GGA-PBEsol gives CoPd₃Ge₂ (space group P3m1) (remark: another spin order may be lower) a magnetic moment of 0.70 μB per formula unit.
r²SCANh predicts that BiTaO₄ (space group I4₁/a) has a magnetic moment of 0.00 μB per formula unit.
r²SCAN+rVV10 predicts that Ni22Ge7S4 (space group Cm) (remark: the magnetic order is undecided) has a magnetic moment of 0.63 μB per formula unit.
r²SCAN predicts that Ni₂InS₃ (space group P3̄m1) has a magnetic moment of 0.00 μB per formula unit.